DFT results

Na3NpO4 in Fmmm / r²SCAN (remark: without LO-TO splitting) / highest Γ-point phonon frequency 620 cm^-1
InGaAl2Sb2As2 in Cm, +3.6% strain applied along the [010] axis / PBEsol (remark: without LO-TO splitting) / highest Γ-point phonon frequency 331 cm^-1
AgInS2 in Pna21 / r²SCAN (remark: without LO-TO splitting) / highest Γ-point phonon frequency 329 cm^-1
GaAl3N2P2 in P3m1 / MACE-MPA-0 (machine-learned potential) (remark: without LO-TO splitting) / highest Γ-point phonon frequency 651 cm^-1
CdHgZn3S5 in R3m / MACE-MPA-0 (machine-learned potential) (remark: without LO-TO splitting) / highest Γ-point phonon frequency 314 cm^-1
FeVO4·H2O in P-1 / r2SCAN+U (remark: without LO-TO splitting) / highest Γ-point phonon frequency 3564 cm^-1
Mg2NBr in R3m / PET-OMat-S (machine-learned potential) (remark: without LO-TO splitting) / highest Γ-point phonon frequency 423 cm^-1
YAu4 in I4/mmm / PET-OMAD-S (machine-learned potential) (remark: without LO-TO splitting) / highest Γ-point phonon frequency 188 cm^-1
Sb2S2Te in R-3m / rev-vdW-DF2 (remark: without LO-TO splitting) / highest Γ-point phonon frequency 249 cm^-1
PdNiCuSn in Pmmm / MACE-MPA-0 (machine-learned potential) (remark: without LO-TO splitting) / highest Γ-point phonon frequency 205 cm^-1
AuPbSb in F-43m / LDA (remark: without LO-TO splitting) / highest Γ-point phonon frequency 92 cm^-1
Rb2PdS2 in Immm / PBEsol (remark: without LO-TO splitting) / highest Γ-point phonon frequency 319 cm^-1
TlCoUS3 in Cmcm / r²SCAN (remark: without LO-TO splitting) / highest Γ-point phonon frequency 306 cm^-1
VZrSnSe6 in R3 / r2SCAN+rVV10 (remark: without LO-TO splitting) / highest Γ-point phonon frequency 265 cm^-1
V2Rh in Fd-3m / r²SCAN (remark: doubtful; without LO-TO splitting) / highest Γ-point phonon frequency 486 cm^-1
Mg3In2Se6 in R3 / r2SCAN+rVV10 (remark: without LO-TO splitting) / highest Γ-point phonon frequency 335 cm^-1